{"compound": "beta-GaSe", "system": "+1% uniaxial strain along [0001]", "method": "r²SCAN+D3(BJ)", "onset of strong absorption (10 per μm) [eV]": 3.164, "reflectance at 589 nm [%]": 24.46, "refractive index at 589 nm": 2.956, "extinction coefficient at 589 nm": 0.048, "refractive index at 193 nm": 1.859, "extinction coefficient at 193 nm": 2.015, "observed": "unstrained GaSe (phase not stated): refractive index = 3 (at 514 nm, coarsely rounded value)"}